Simulation summary

Task: estimate the PET-OMAD-S (machine-learned potential) result for Cd2SiSeS3 (P1, #1).
Answer: cell volume 162.1 Å³, number of formula units Z 1 and volume per atom 23.16 Å³

Task: estimate the DFT (r2SCAN) result for Cs2KCrH6 (Fm-3m, #225).
Answer: cell volume 710.8 Å³ and number of atoms in the cell 40

Task: estimate the hybrid DFT (HSE06) result for La2Pr2O4Se3 (Amm2, #38).
Answer: cell volume (22 atoms) 457.2 Å³

Q: What does DFT (r2SCAN) give for ordered In0.125Al0.875N (Cm, #8)?
A: The cell volume (32 atoms) is 351.7 Å³.

Q: What does PET-OMAD-S (machine-learned potential) give for SiO2 (I4/m, #87)?
A: The cell volume is 227.7 Å³ and the number of formula units Z is 8.

Q: What does PET-MAD-S 1.6 (machine-learned potential) give for CaHP (Pnma)?
A: The cell volume (Z = 4) is 211.9 Å³.

Task: estimate the DFT (PBEsol) result for LaScAg2Cd2Sb4 (P3m1, #156).
Answer: cell volume (Z = 2) 517.8 Å³

Task: estimate the DFT (r2SCAN) result for AgMnCl3 (R3c, #161).
Answer: cell volume (hexagonal axes, Z = 6) 662.4 Å³

Q: What does r2SCAN+rVV10 give for Y4Bi3Se (Cmmm, #65)?
A: The cell volume is 469.0 Å³ and the number of formula units Z is 2.

Task: estimate the DFT (PBEsol) result for In2AlGaNSb3 (Pmm2, #25).
Answer: cell volume 207.3 Å³, number of atoms in the cell 8 and volume per atom 25.92 Å³

Q: What does vdW-DF3-opt1 give for NbIr2Al (Fm-3m, #225)?
A: The cell volume (16 atoms) is 242.8 Å³ and the volume per atom is 15.18 Å³.

Q: What does r2SCAN+rVV10 give for SnGe3Br8 (R-3m, #166)?
A: The cell volume (hexagonal axes) is 1097 Å³ and the number of formula units Z is 3.